First-principles data

formula & space group & theory & result \\
\hline
CdCl$_{2}$ & R$\bar{3}$m & PBE+D3(BJ) & unit-cell volume (hexagonal axes) 227.1 Å³; number of atoms in the cell 9 \\
LaAl$_{2}$ & Cmmm & MACE-MPA-0 (machine-learned potential) & cell volume (Z = 4) 281.5 Å³ \\
Cu$_{2}$ZnSiSe$_{2}$Te$_{2}$ & Fmm2 & PET-OMAD-S (machine-learned potential) & cell volume V 748.0 Å³; number of atoms in the cell 32 \\
V$_{3}$P & P4$_{2}$/n & r2SCAN & conventional cell volume (Z = 8) 407.4 Å³ \\
PtAgZn4 & C2/m & r2SCAN & unit-cell volume 174.7 Å³; number of formula units Z 2 \\
Cu$_{2}$InScO$_{4}$ & P$\bar{3}$1m & PBE & unit-cell volume 329.5 Å³; number of atoms in the cell 24; volume per atom 13.73 Å³ \\
Bi$_{3}$Al$_{5}$O$_{12}$ & Ia$\bar{3}$d & r2SCAN & volume of the conventional unit cell (Z = 8) 1846 Å³ \\
ScZrRuCo & F$\bar{4}$3m & r2SCAN+rVV10 & volume of the unit cell 256.4 Å³; number of atoms in the cell 16 \\
ZrTiSi & R3m & LDA & unit cell volume (hexagonal axes) 166.8 Å³; number of atoms in the cell 9 \\
Y2CS & R-3m & r2SCAN & unit-cell volume (hexagonal axes) 228.6 Å³; number of formula units Z 3; volume per atom 19.05 Å³ \\
Ta$_{2}$Mo & C2/m & EAM (force field) & conventional cell volume 206.0 Å³; number of atoms in the cell 12 \\
MnFe3SbAs & P4mm & r2SCAN & conventional cell volume (6 atoms) 93.72 Å³ \\